First-principles data

We ran optB88-vdW on monoclinic Ag3As11 in Cm (+1% (001) biaxial strain) and found that its calculated lowest direct band-gap energy E_dir is 0.699 eV.